{"compound": "tetragonal HgZn2Be7Te10 (mercury zinc beryllium telluride)", "space_group": "P-4m2", "system": "(201)-oriented surface", "method": "r2SCAN+rVV10", "remark": "may be polar", "surface energy [J/m²]": 0.5}
{"compound": "yttrium francisite (YCu3O2(SeO3)2Cl)", "method": "r²SCAN", "highest phonon frequency [cm-1]": 825, "highest longitudinal phonon frequency at gamma [cm-1]": 825, "mean phonon frequency [cm-1]": 332, "Debye temperature of the mean phonon frequency [K]": 637, "widest phonon gap [cm-1]": 58, "zero point energy [meV/atom]": 61.8}
{"compound": "orthorhombic Y4PtS2 (yttrium platinum sulfide)", "space_group": "Cmcm", "method": "r²SCAN", "magnetisation [T]": 0.031, "spin polarisation at Fermi level [%]": -6}
{"compound": "orthorhombic Y2FeSbO7", "space_group": "Imma", "method": "HSE06", "electronic permittivity": 4.20, "refractive index": 2.05, "birefringence": 0.077, "reflectance below the gap": 0.118, "electronic polarisability [Å³ per formula unit]": 16.5}
{"compound": "Sn7Si5", "space_group": "Cm", "method": "PBEsol", "mean distance from Si to its 4 nearest neighbours [Å]": 2.586, "mean distance from Sn to its 4 nearest neighbours [Å]": 2.678}
{"compound": "orthorhombic W-Ti compound W3Ti", "space_group": "Ama2", "method": "rMS-RPBEl", "remark": "doubtful: it includes the strain energy of another functional's geometry", "formation energy [eV per atom]": 0.1}
{"compound": "Ge3TeSe2", "space_group": "P3m1", "system": "As on Ge's site, site 1b at 1/3 2/3 0.32", "method": "r2SCAN+rVV10 with HSE06 band edges", "remark": "further charges may be stable", "transition level above valence band (+1/-1) [eV]": 0.65, "transition level below conduction band (+1/-1) [eV]": 0.05}
{"compound": "monoclinic C4H14Cl4N2Sn", "space_group": "P21/c", "method": "HSE06", "calculated least direct gap [eV]": 5.09, "calculated band gap with spin-orbit coupling [eV]": 5.05, "calculated least direct gap with spin-orbit coupling [eV]": 5.09}
{"compound": "YHI2", "space_group": "R3m", "method": "r2SCAN+rVV10", "mean Bader basin volume (Y) [Å³]": 14.7, "mean Bader basin volume (H) [Å³]": 8.5, "mean Bader basin volume (I) [Å³]": 41.5}
{"compound": "Zn2HfTiN4", "space_group": "Cc", "method": "PBEsol", "shear modulus [GPa]": 77, "Young's modulus [GPa]": 202}
{"compound": "baddeleyite-type HfO2", "system": "defect pair of a vacant Hf site and interstitial H", "method": "HSE06", "remark": "the host may rearrange around v_Hf–H_i(0)", "net spin moment (charge 0) [μB]": 1}
{"compound": "monoclinic Y4Au4Si3Ge", "space_group": "Cm", "method": "PET-OMAD-S (machine-learned potential)", "transverse speed of sound in a polycrystal [km/s]": 2.268, "elastic Debye temperature [K]": 278.0}
{"compound": "monoclinic Cu2CdSiSe3Te", "space_group": "Cm", "system": "(010)-oriented surface, film thickness 4.1 Å", "method": "PET-OMat-S (machine-learned potential)", "surface energy [J/m²]": 0.3}
{"compound": "trigonal Mo3MnGa2C2 (molybdenum manganese gallium carbide)", "space_group": "P3m1", "method": "HSE06", "remark": "doubtful: it includes the strain energy of another functional's geometry", "formation energy [eV per atom]": -0.1}
{"compound": "IrGe2", "space_group": "Pnnm", "method": "r²SCAN", "resistivity times mean free path along worst axis [×10⁻¹⁶ Ω m²]": 21.9}
{"compound": "hexagonal Zr-Ni-Sn compound ZrNiSn", "space_group": "P-62m", "method": "r²SCAN", "magnetic moment [μB per atom]": 0.0}